First-principles data

1. orthorhombic YbAl2S4 (ytterbium thioaluminate) (Cccm): r2SCAN meta-GGA band-gap shift per unit pressure -59.4 meV/GPa, calculated slope of Eg versus the natural logarithm of volume 2.60 eV, calculated volume deformation potential of the minimum direct band gap 2.61 eV, bulk modulus of elasticity 43.8 GPa
2. monoclinic GeC2O4 (C2/c): HSE06 hybrid DFT calculated direct gap Eg,dir 4.005 eV
3. TiNb5Ir2 (P-4m2): r2SCAN meta-GGA λ 0.36, relative contribution of the three lowest phonon branches to λ 11 %, critical temperature for superconductivity 0.16 K, anisotropic Tc 0.17 K, McMillan superconducting critical temperature 0.18 K, superconducting transition temperature from the Allen–Dynes formula 0.18 K
4. monoclinic HfTi4N4 (C2/m): r2SCAN meta-GGA B0 233 GPa
5. orthorhombic HfZn4 (Imma): r2SCAN meta-GGA colour parameter L* 80, redness (a*) -3, CIE b* 5, C* value in CIELAB color space 6
6. rock-salt MgSe (Fm-3m), (100) surface: r²SCAN+rVV10 surface electron affinity χ from a semilocal functional 2.88 eV, surface IE (semilocal DFT) 5.42 eV
7. hexagonal DyMn6Ge6 (P6/mmm): r2SCAN meta-GGA average Bader charge of Dy 1.51 e, average Bader charge of Mn 0.26 e, average Bader charge of Ge -0.51 e
8. ZnInAlO4 (Cmcm), Sn on In's site: DD-RSH-CAM trap level Et − Ev (0/+) 4.85 eV, donor ionization energy (0/+) 0.03 eV